{"compound": "Zr8MnRu3O2", "space_group": "R-3m", "system": "double counting: fixed, bands: pbesol, kelvin: 600", "method": "PBEsol+DMFT at 600 K with a fixed double counting, paramagnetic", "paramagnetic DMFT band gap [eV]": 0.0, "correlation-induced mass enhancement calculated with DMFT": 1.28, "coefficient of the T-linear electronic heat capacity per formula unit in DMFT [mJ/(mol K²)]": 27.0, "long-time local moment from DMFT [μB]": 1.31, "instantaneous on-site magnetic moment m_inst (DMFT) [μB]": 2.53}
{"compound": "Ti3C2S", "space_group": "P6_3/mmc", "method": "PBEsol+DMFT at 600 K with a fixed double counting, paramagnetic", "paramagnetic DMFT band gap [eV]": 0.0, "correlation-induced mass enhancement calculated with DMFT": 1.13, "coefficient of the T-linear electronic heat capacity per formula unit in DMFT [mJ/(mol K²)]": 3.7, "largest instantaneous local magnetic moment along one axis from DMFT [μB]": 1.53, "largest screened local moment along one axis from paramagnetic DMFT [μB]": 0.06}
{"compound": "Co21Sn2B6", "space_group": "Fm-3m", "method": "r²SCAN+DMFT at 600 K with a fixed double counting, paramagnetic", "paramagnetic DMFT band gap [eV]": 0.0, "largest instantaneous local magnetic moment along one axis from DMFT [μB]": 1.57, "largest screened local moment along one axis from paramagnetic DMFT [μB]": 0.49}
{"compound": "Li6Ni2CuN3", "space_group": "P-3m1", "system": "double counting: fixed, bands: r2scan, kelvin: 600", "method": "r²SCAN+DMFT at 600 K with a fixed double counting, paramagnetic", "paramagnetic DMFT band gap [eV]": 0.0, "largest screened local moment along one axis from paramagnetic DMFT [μB]": 0.43, "largest instantaneous local magnetic moment along one axis from DMFT [μB]": 1.07}